Cu2InSnSe4 (space group I-42m, #121) | r²SCAN+rVV10 | intraband plasma frequency 2.00 eV | square root of the mean-square Fermi velocity 3.13 ×10⁵ m/s | figure of merit ρ_0λ 40.7 ×10⁻¹⁶ Ω m² | lowest free-carrier plasma energy 1.26 eV | Drude plasma energy (maximum over directions) 2.28 eV | ρλ product along the best axis 32.7 ×10⁻¹⁶ Ω m²
Ti4AlC3 (space group P63/mmc) | r2SCAN | intraband plasma frequency 3.02 eV | square root of the mean-square Fermi velocity 4.35 ×10⁵ m/s | figure of merit ρ_0λ 23.8 ×10⁻¹⁶ Ω m² | lowest free-carrier plasma energy 1.74 eV | Drude plasma energy (maximum over directions) 3.49 eV | ρλ product along the best axis 18.0 ×10⁻¹⁶ Ω m²